Calculated properties

Crystal & Symmetry & Method & Result \\
\hline
C12H28N6NiO6 & P-1 & r2SCAN+rVV10 & unit cell volume 408.6 Å³; number of formula units Z 1; volume per atom 7.710 Å³ \\
Co2RhAl3 intermetallic & P-3m1 & DFT-PBE & unit cell volume (6 atoms) 73.79 Å³ \\
Al2NP & P3m1 & DFT-PBE & unit cell volume (4 atoms) 61.09 Å³ \\
magnesium gallium antimonide (Mg4GaSb) & R-3m & PET-MAD-S 1.6 (machine-learned potential) & unit cell volume (hexagonal axes) 432.1 Å³; number of atoms in the cell 18 \\
Cs2SiSb2 & Ibam & r2SCAN+rVV10 & unit cell volume (20 atoms) 842.8 Å³ \\
hafnium titanium oxide (Hf3TiO8) & P4/mmm & DFT-PBE & unit cell volume 126.5 Å³; number of formula units Z 1; volume per atom 10.54 Å³ \\
Ta2NbMo3 intermetallic & I4/mmm & DFT-PBEsol & unit cell volume 391.6 Å³; number of atoms in the cell 24 \\
NbV2Au9 intermetallic & P-3m1 & hybrid DFT (HSE06) & unit cell volume 213.4 Å³; number of atoms in the cell 12 \\